Computed values

compound, symmetry, system, method, remark, result
rhombohedral MgVBr6, R-3, -3% biaxial strain in the (0001) plane, DFT (r2SCAN), -, lattice constant a 6.272 Å; lattice constant c 17.84 Å; density 4.546 g/cm³; mean distance to the nearest neighbour 2.503 Å; shortest distance from Mg to its first shell of neighbours 2.655 Å; longest distance from Mg to its first shell of neighbours 2.655 Å
tetragonal Mn2IrS4, P4122, -, DFT (r2SCAN), -, mean on site force constant (Mn) 120 N/m; mean on site force constant (Ir) 301 N/m; mean on site force constant (S) 157 N/m
corundum Al2O3, -, "C–vacancy pair moving on the O sublattice, charge state 0", RPA+ on HSE06's orbitals, this method missed its lab check, migration barrier (in all three dimensions) 2.99 eV
Na2CeVF8, P2/m, -, r²SCAN+U, -, energy above hull 81 meV/atom; density 4.00 g/cm³
tetragonal Pd12P2H5, P4mm, -, DFT (r2SCAN), -, net magnetic moment 0.00 μB/atom
monoclinic Sn2TeS3, C2/m, -, r²SCAN+rVV10, -, gap slope with pressure -63.1 meV/GPa; calculated gap slope with log volume 1.44 eV; calculated least direct gap slope with log volume 0.40 eV; hydrostatic bulk modulus 22.8 GPa
cubic Fe3Zn3Ge4, Im-3m, -, DFT (r2SCAN), -, shear modulus 29 GPa; Young's modulus 78 GPa
Fm-3m Pt(100)/Pnna GeAsSe(001) junction, -, -, r²SCAN+rVV10, this method failed a lab check: work of separation, work of separation 1.92 J/m²